crystal; space group; system; method; remark; result
Sr2B5O9(OH)·H2O; P1; Be-on-B substitution, Wyckoff site 1a, (x, y, z) = (0.35, 0.16, 0.42), atomic chemical potentials minimizing the defect formation energy; r2SCAN with HSE06 band edges; further charges may be stable; formation energy with Fermi level in mid gap 0.12 eV
Li2MgRuO4; P2/m; -; HSE06; -; calculated band gap 2.09 eV
BiRuSe; P21/c; electrons; r2SCAN + spin-orbit coupling; The undoped crystal's own electrons and holes change the coefficient by 10 μV/K or more up to 10¹⁹ per cm³ at 600 K and up to 10²⁰ at 900 K, and the second set's often at heavier doping and lower temperature too. Those values hang on the gap, and on giving electrons and holes the same relaxation time. r2SCAN usually makes a gap too narrow. HSE06 gives these bands a gap of 0.80 eV; highest power factor over relaxation time (with a coefficient of at least 100 microvolt per K, 300 K) 11 ×10¹⁰ W/(m K² s)
MoMnC; Pmn21; -; r2SCAN; -; "largest atomic moment 2.74 μB; magnetisation 0.00 T; size of the spin polarisation at Fermi level 0.00 %; lead of parallel spins over the best other order -33 meV per magnetic atom"